Calculated properties

We ran r2SCAN+U+rVV10 on K2MnI5 (I4mm) and found that its Mn local moment is 4.28 μB.

We ran r²SCAN on Li4CeSc3Se8 (R-3m) and found that its Ce local moment is 0.99 μB.

We ran r²SCAN on WNi₂RhPt₂ (Pmc2₁) and found that its Rh local moment is 0.08 μB.

We ran r²SCAN on Cu₂MnTi₃Se₈ (R3̄m) and found that its Cu local moment is -0.05 μB, its Mn local moment is 4.05 μB and its Ti local moment is 0.30 μB.

We ran r2SCAN+U on CsVO(PO₄) (P2₁2₁2₁) and found that its V local moment is 0.71 μB.

We ran r²SCAN on Y₂ScAu₂ (P4/mbm) and found that its Y local moment is 0.10 μB, its Sc local moment is 0.42 μB and its Au local moment is 0.04 μB.

We ran r2SCAN+rVV10 on NaTlNpCl₆ (P3̄1c) and found that its Np local moment is 2.87 μB.

We ran r2SCAN+U on YVSbO₆ (Cc) and found that its V local moment is 0.81 μB.

When MnNi₅As (P4/mmm) is calculated with r²SCAN, the Mn local moment is 3.68 μB and the As local moment is -0.03 μB.

We ran r2SCAN+rVV10 on Rb2NaCeAt6 (Fm-3m) and found that its Ce local moment is 1.04 μB.

We ran r²SCAN on Cd₂RhF₈ (C2/m) and found that its Rh local moment is 0.56 μB.

We ran r²SCAN on Fe2Pd9Sn (P4/mmm) and found that its Fe local moment is 3.59 μB.

We ran r2SCAN+U on NaPbVF₆ (P3̄1c) and found that its V local moment is 1.54 μB.

When Zr₅Mn₄Ni (P4/mmm) is calculated with r²SCAN, the Ni local moment is 0.34 μB.

When CeCuF5 (C2/c) is calculated with r²SCAN, the Ce local moment is 0.71 μB and the Cu local moment is 0.60 μB.

We ran r²SCAN on TiVCo (Cmcm) and found that its Ti local moment is -0.18 μB, its V local moment is -0.06 μB and its Co local moment is 1.33 μB.